DFT (PBE) predicts that In3GaAs4 in R3m, #160 has a volume of the unit cell (hexagonal axes) of 676.3 Å³ and a number of atoms in the cell of 24. r2SCAN+rVV10 predicts that PtHfTeSe6 in P-3m1, #164 has a volume of the unit cell of 879.5 Å³, a number of atoms in the cell of 36 and a volume per atom of 24.43 Å³. HSEsol predicts that NaCl-type hafnium monocarbide has a volume of the unit cell of 98.08 Å³ and a number of formula units Z of 4. optPBE-vdW predicts that Al2BNP2 in Cm, #8 has a volume of the unit cell of 170.8 Å³ and a number of atoms in the cell of 12. vdW-DF3-opt2 gives Lu5Si3 in P63/mcm, #193 a volume of the unit cell of 351.2 Å³ and a number of atoms in the cell of 16. HSE06+D3 gives bcc selenium hexafluoride (remark: doubtful: two programs disagree under rev-vdW-DF2) a volume of the unit cell of 220.5 Å³ and a number of atoms in the cell of 14. r2SCAN meta-GGA predicts that TiTa2W in F-43m, #216 has a volume of the unit cell (16 atoms) of 272.3 Å³. PBE+D3(BJ) predicts that MgZnSSe in P3m1, #156 has a volume of the unit cell (4 atoms) of 90.03 Å³ and a volume per atom of 22.51 Å³. DFT (PBEsol) predicts that TiNiTl in P-62m has a volume of the unit cell of 143.2 Å³ and a number of atoms in the cell of 9. PBE+D3(BJ) predicts that ScNbP2I2 in P2/m, #10 has a volume of the unit cell (6 atoms) of 144.5 Å³ and a volume per atom of 24.08 Å³. OFR2 gives RuZn2Ge in P63/mmc, #194 a volume of the unit cell of 121.6 Å³ and a number of atoms in the cell of 8. r2SCAN meta-GGA predicts that UTaO5 in Pma2 has a volume of the unit cell (Z = 2) of 197.0 Å³ and a volume per atom of 14.07 Å³. r2SCAN meta-GGA gives LaPt3Cu2 in P6/mmm a volume of the unit cell (Z = 1) of 104.0 Å³. DFT (PBEsol) gives Ni12AlAgCu2 in P-1, #2 a volume of the unit cell of 176.1 Å³ and a number of formula units Z of 1. PET-OMat-S (machine-learned potential) gives Pb2CdS2Se in P-3m1 a volume of the unit cell (6 atoms) of 154.5 Å³. r2SCAN meta-GGA predicts that CoPt in I41/amd, #141 has a volume of the unit cell of 106.9 Å³ and a number of formula units Z of 4.